Simulation summary

DFT (PBE) predicts that intermetallic LaRh2Ga3 (P6/mmm) has a unit cell volume (Z = 3) of 328.9 Å³.

DFT (r2SCAN) gives the indium gold bismuth antimonide In2Au4BiSb (Amm2) a cell volume of 717.6 Å³ and a number of atoms in the cell of 32.

hybrid DFT (HSE06) gives the lithium oxide Li3O (P-31m) a volume of the conventional unit cell (Z = 2) of 116.7 Å³.

DFT (PBEsol) gives the lead gallium oxide PbGa2O4 (Cc) a unit cell volume (Z = 4) of 421.4 Å³ and a volume per atom of 15.05 Å³.

HISS gives the cesium sodium cadmium fluoride Cs2NaCdF6 (Fm-3m) a volume of the unit cell (40 atoms) of 718.3 Å³.

MACE-MPA-0 (machine-learned potential) predicts that Au2Ni3Sn2 (R-3m) has a cell volume (hexagonal axes, 21 atoms) of 341.9 Å³ and a volume per atom of 16.28 Å³.

PET-OMAD-S+D3(BJ) (machine-learned potential) gives the gallium aluminum phosphide GaAlP2 (R3m) a conventional cell volume (hexagonal axes) of 237.1 Å³ and a number of formula units Z of 3.

r²SCAN+rVV10 gives Bi7RuSb24S48 (Cm) a cell volume of 3960 Å³ and a number of atoms in the cell of 160.